formula & space group & functional & result \\
\hline
strontium lanthanum yttrium sulfide SrLaY2S4 & No. 10 & r2SCAN & maximum ρλ over the transport axes 18.3 ×10⁻¹⁶ Ω m² \\
titanium tantalum selenide TiTaSe4 & No. 10 & r²SCAN+rVV10 & maximum ρλ over the transport axes 205 ×10⁻¹⁶ Ω m² \\
tantalum vanadium antimonide Ta5VSb2 & No. 115 & r2SCAN & maximum ρλ over the transport axes 32.5 ×10⁻¹⁶ Ω m² \\
hafnium palladium silicide HfPdSi & No. 189 & r2SCAN & maximum ρλ over the transport axes 60.9 ×10⁻¹⁶ Ω m² \\
Pd2SrGeSi & No. 129 & r2SCAN & maximum ρλ over the transport axes 36.8 ×10⁻¹⁶ Ω m² \\
intermetallic Zn13Ga3 & No. 38 & r2SCAN & maximum ρλ over the transport axes 14.3 ×10⁻¹⁶ Ω m² \\
calcium indium germanide Ca4In3Ge & No. 25 & r2SCAN & maximum ρλ over the transport axes 70.5 ×10⁻¹⁶ Ω m² \\
intermetallic TaVPd6 & No. 123 & r2SCAN & maximum ρλ over the transport axes 42.4 ×10⁻¹⁶ Ω m² \\
actinium silver fluoride AcAg2F6 & No. 12 & r2SCAN & maximum ρλ over the transport axes 114 ×10⁻¹⁶ Ω m²; current spin polarization -100 % \\
intermetallic NbV2Ga3 & No. 65 & r2SCAN & maximum ρλ over the transport axes 22.1 ×10⁻¹⁶ Ω m² \\
yttrium zirconium phosphide Y4ZrP5 & No. 139 & r2SCAN & maximum ρλ over the transport axes 49.1 ×10⁻¹⁶ Ω m² \\
Zr4BiN2S & No. 187 & r2SCAN & maximum ρλ over the transport axes 25.6 ×10⁻¹⁶ Ω m² \\
intermetallic YZr5Zn6 & No. 71 & r2SCAN & maximum ρλ over the transport axes 25.9 ×10⁻¹⁶ Ω m² \\
Na3NiOs2O9 & P-3m1 & r²SCAN+U & maximum ρλ over the transport axes 329 ×10⁻¹⁶ Ω m² \\
lanthanum platinum indium boride La2Pt6InB & No. 166 & r2SCAN & maximum ρλ over the transport axes 58.2 ×10⁻¹⁶ Ω m² \\
vanadium zinc indium carbide V4ZnInC2 & No. 187 & r2SCAN & maximum ρλ over the transport axes 25.8 ×10⁻¹⁶ Ω m² \\
intermetallic LaNiGa6 & No. 123 & r2SCAN & maximum ρλ over the transport axes 30.2 ×10⁻¹⁶ Ω m² \\
SrPdAl3 & I4mm & r2SCAN & maximum ρλ over the transport axes 14.9 ×10⁻¹⁶ Ω m² \\
lanthanum iron gallium carbide La2Fe2Ga2C & No. 12 & r2SCAN & maximum ρλ over the transport axes 316 ×10⁻¹⁶ Ω m² \\
intermetallic Ti3Ni5 & No. 72 & r2SCAN & maximum ρλ over the transport axes 26.3 ×10⁻¹⁶ Ω m² \\
Th4P3N2 & C2/m & r2SCAN & maximum ρλ over the transport axes 90.4 ×10⁻¹⁶ Ω m² \\
intermetallic CaHfIr2Al & No. 119 & r2SCAN & maximum ρλ over the transport axes 21.1 ×10⁻¹⁶ Ω m² \\
intermetallic PdPtZn & No. 6 & r2SCAN & maximum ρλ over the transport axes 15.7 ×10⁻¹⁶ Ω m² \\
Sc6CrRh5 & Immm & r2SCAN & maximum ρλ over the transport axes 32.5 ×10⁻¹⁶ Ω m² \\
La12Ni5Sn & Immm & r2SCAN & maximum ρλ over the transport axes 31.0 ×10⁻¹⁶ Ω m² \\
intermetallic Sr3Au9In2 & No. 71 & r2SCAN & maximum ρλ over the transport axes 27.4 ×10⁻¹⁶ Ω m² \\
Y4Sb2AsTe & No. 10 & r²SCAN+rVV10 & maximum ρλ over the transport axes 30.4 ×10⁻¹⁶ Ω m² \\
NiPt3Zn & C2/m & r2SCAN & maximum ρλ over the transport axes 15.8 ×10⁻¹⁶ Ω m²; current spin polarization 46 % \\
CaSc3Pd4 & R-3m & r2SCAN & maximum ρλ over the transport axes 12.5 ×10⁻¹⁶ Ω m² \\
Ba4Rh2In3 & C2/m & r2SCAN & maximum ρλ over the transport axes 52.0 ×10⁻¹⁶ Ω m²; current spin polarization 13 % \\
lanthanum nickel telluride La2Ni2Te & No. 187 & r²SCAN+rVV10 & maximum ρλ over the transport axes 58.5 ×10⁻¹⁶ Ω m² \\
Hf2PtAu3 & P4mm & r2SCAN & maximum ρλ over the transport axes 182 ×10⁻¹⁶ Ω m² \\